{"compound": "Sc3ZrCo2", "space_group": "Pmc21", "method": "r2SCAN", "unscreened free-electron (Drude) plasma energy [eV]": 2.28, "minimum unscreened plasma energy over polarizations [eV]": 1.81, "lowest plasmon energy [eV]": 13.81, "solar absorptivity of the opaque material [%]": 44, "luminous transmittance T_lum for a 10 nm thin film [%]": 22, "hyperbolic window width [eV]": 0.00}
{"compound": "YRh6In5", "space_group": "Cmmm", "method": "r2SCAN", "unscreened free-electron (Drude) plasma energy [eV]": 3.61, "minimum unscreened plasma energy over polarizations [eV]": 3.43, "lowest plasmon energy [eV]": 12.81, "solar absorptivity of the opaque material [%]": 48, "luminous transmittance T_lum for a 10 nm thin film [%]": 26, "hyperbolic window width [eV]": 0.00}
{"compound": "Zr6OS", "space_group": "R-3", "method": "r2SCAN", "unscreened free-electron (Drude) plasma energy [eV]": 2.22, "minimum unscreened plasma energy over polarizations [eV]": 2.13, "lowest plasmon energy [eV]": 15.55, "solar absorptivity of the opaque material [%]": 45, "luminous transmittance T_lum for a 10 nm thin film [%]": 21, "hyperbolic window width [eV]": 0.00}
{"compound": "Y2RhSn", "space_group": "P4/mmm", "method": "r2SCAN", "unscreened free-electron (Drude) plasma energy [eV]": 4.62, "minimum unscreened plasma energy over polarizations [eV]": 4.11, "lowest plasmon energy [eV]": 12.49, "−ε1/ε2 at 633 nm": 0.01, "solar absorptivity of the opaque material [%]": 43, "luminous transmittance T_lum for a 10 nm thin film [%]": 25}
{"compound": "Ca4Ag2Au", "space_group": "R-3m", "method": "r2SCAN", "unscreened free-electron (Drude) plasma energy [eV]": 3.62, "minimum unscreened plasma energy over polarizations [eV]": 3.45, "lowest plasmon energy [eV]": 5.09, "−ε1/ε2 at 633 nm": 1.8, "solar absorptivity of the opaque material [%]": 30, "luminous transmittance T_lum for a 10 nm thin film [%]": 60}
{"compound": "Mg3Rh2Au", "space_group": "Cmmm", "method": "r2SCAN", "unscreened free-electron (Drude) plasma energy [eV]": 5.03, "minimum unscreened plasma energy over polarizations [eV]": 4.02, "−ε1/ε2 at 633 nm": 0.46, "solar absorptivity of the opaque material [%]": 36, "luminous transmittance T_lum for a 10 nm thin film [%]": 28, "mean imaginary dielectric constant ε₂ due to interband transitions at wavelengths of 800 to 2500 nm": 35}
{"compound": "HfZrBiP", "space_group": "P-6m2", "method": "r2SCAN", "unscreened free-electron (Drude) plasma energy [eV]": 2.42, "minimum unscreened plasma energy over polarizations [eV]": 2.23, "lowest plasmon energy [eV]": 18.36, "solar absorptivity of the opaque material [%]": 48, "luminous transmittance T_lum for a 10 nm thin film [%]": 27, "hyperbolic window width [eV]": 0.00}
{"compound": "Hf3CuZn12", "space_group": "P4/mmm", "method": "r2SCAN", "unscreened free-electron (Drude) plasma energy [eV]": 4.69, "minimum unscreened plasma energy over polarizations [eV]": 3.05, "lowest plasmon energy [eV]": 14.27, "−ε1/ε2 at 633 nm": 0.45, "solar absorptivity of the opaque material [%]": 37, "luminous transmittance T_lum for a 10 nm thin film [%]": 27}